{"formula": "NbMo", "sg": "R-3m", "xc": "DFT (PBEsol)", "unit cell volume (hexagonal axes) [Å³]": 100.3, "number of formula units Z": 3}
{"formula": "LaTlSSe", "sg": "R3m", "xc": "MACE-MPA-0 (machine-learned potential)", "unit cell volume (hexagonal axes) [Å³]": 377.7, "number of atoms in the cell": 12}